Compound; Space group; Method; Result
orthorhombic Bi2TiO5; Cmc21, orthorhombic; PBE0; "unit cell volume 510.7 Å³; number of atoms in the cell 32; volume per atom 15.96 Å³"
rhombohedral ScY2AlO6; R3, rhombohedral; SevenNet-l3i5 (machine-learned potential); "unit cell volume (hexagonal axes) 373.1 Å³; number of atoms in the cell 30"
orthorhombic Cu2V2O7 (copper pyrovanadate); Fdd2, orthorhombic; DFT (r2SCAN); unit cell volume (Z = 8) 1124 Å³
tetragonal RhPtAl2; P4/mmm, tetragonal; PET-OMat-S (machine-learned potential); "unit cell volume (Z = 1) 56.59 Å³; volume per atom 14.15 Å³"
rhombohedral CsMg2(BF4)5; R3m, rhombohedral; DFT (r2SCAN); unit cell volume (hexagonal axes, Z = 3) 1130 Å³
rhombohedral MgCd3STe3; R3m, rhombohedral; DFT (PBEsol); "unit cell volume (hexagonal axes) 754.1 Å³; number of formula units Z 3"
monoclinic Ba4ZrSnO8; C2/m, monoclinic; SevenNet-0 (machine-learned potential); unit cell volume (28 atoms) 484.8 Å³
Ba3SiO; Pnma; r²SCAN+rVV10; unit cell volume (20 atoms) 607.6 Å³
triclinic HgSbTeF7; P-1, triclinic; r²SCAN+rVV10; unit cell volume (Z = 4) 658.0 Å³
cubic KCl (potassium chloride); Pm-3m, cubic; DFT (PBE); "unit cell volume 56.39 Å³; number of formula units Z 1; volume per atom 28.20 Å³"
monoclinic Ti2TaW5; C2/m, monoclinic; DFT (PBEsol); "unit cell volume 252.8 Å³; number of atoms in the cell 16; volume per atom 15.80 Å³"
tetragonal BeHg4Te5; I-4, tetragonal; DFT (r2SCAN); unit cell volume (20 atoms) 646.7 Å³